crystal & space group & theory & maximum atomic magnetic moment μ_max [Bohr magnetons] & magnetisation μ_0M [T] & abs((N_↑ − N_↓)/(N_↑ + N_↓)) at E_F [%] & magnetic energy difference ΔE = E_other − E_FM (lowest-energy other order) [meV per magnetic atom] \\
\hline
Nb6GaSn & Pm-3 & r2SCAN & 0.15 & 0.14 & 0.0 & 4 \\